DFT-r2SCAN gives BaScSe₂F (P4/mmm) a bulk elastic modulus of 66 GPa.

DFT-r2SCAN gives KSn (I41/acd) a bulk elastic modulus of 14 GPa.

DFT-PBEsol predicts that W₂B (I4/mcm) has a bulk elastic modulus of 349 GPa.

DFT-r2SCAN gives CaPtCd (Pnma) a bulk elastic modulus of 77 GPa.

DFT-r2SCAN gives ScMg₂Al (Pmmm) a bulk elastic modulus of 59 GPa.

DFT-r2SCAN predicts that SrPdAs (P6₃/mmc) has a bulk elastic modulus of 71 GPa.

r2SCAN+U predicts that ErCrO₄ (I4₁/a) has a bulk elastic modulus of 166 GPa.

DFT-r2SCAN gives RbNa₂VO₄ (I4̄2m) a bulk elastic modulus of 47 GPa.

SevenNet-l3i5 (machine-learned potential) predicts that Cu₂ZnZrSe₃Te (Cm) has a bulk elastic modulus of 44 GPa.

r2SCAN+U predicts that NaZr₂VF₁₁ (C2/m) has a bulk elastic modulus of 70 GPa.

PET-OMat-S (machine-learned potential) predicts that Co3NiGa4Ge4 (I-42m) (remark: not the ground state) has a bulk elastic modulus of 111 GPa.

rVV10 gives CaICl (C2/m) a bulk elastic modulus of 18 GPa.

MACE-MPA-0+D3(BJ) (machine-learned potential) predicts that MgIn₂SnAs₄ (I4̄2m) has a bulk elastic modulus of 59 GPa.

DFT-r2SCAN gives Cu₂MgS₂ (P3̄m1) a bulk elastic modulus of 91 GPa.

DFT-r2SCAN predicts that AcSnGe (Imma) has a bulk elastic modulus of 57 GPa.

DFT-r2SCAN predicts that Sc₂ZrNiAg₂Al₃ (Amm2) has a bulk elastic modulus of 109 GPa.

DFT-r2SCAN predicts that La₃Mo₄O₁₆F (P1̄) has a bulk elastic modulus of 64 GPa.

DFT-r2SCAN predicts that MgRhPtAl (F4̄3m) has a bulk elastic modulus of 175 GPa.

DFT-r2SCAN predicts that ZrAuZn (P6₃/mmc) has a bulk elastic modulus of 133 GPa.

DFT-r2SCAN predicts that BeAlBO₄ (Pc) has a bulk elastic modulus of 166 GPa.

DFT-r2SCAN predicts that Mg₈V₅O₁₆ (C2/m) has a bulk elastic modulus of 154 GPa.

DFT-r2SCAN gives La₂Ir₃ZnGa₄ (P4̄m2) a bulk elastic modulus of 125 GPa.

DFT-r2SCAN predicts that Hf₅GaSn₃ (P6₃/mcm) has a bulk elastic modulus of 124 GPa.

r2SCAN+rVV10 predicts that Ni₂RhTe₆ (P3̄1m) has a bulk elastic modulus of 53 GPa.